First-principles data

crystal & space group & theory & volume of the unit cell [Å³] & number of formula units Z & volume per atom [Å³] \\
\hline
Ir2ZnAl & I4/mmm & r2SCAN+SOC & 107.5 & 2 & 13.44 \\